First-principles data

Formula, Space group, Method, Au 5d PDOS per atom integrated over occupied states, Mean energy of the filled gold 5d states measured from the Fermi level [eV], Zn 3d PDOS per atom integrated over occupied states, Mean energy of the filled zinc 3d states measured from the Fermi level [eV]
MgAuZn, I4mm, r2SCAN, 9.8, -5.11, 10, -7.71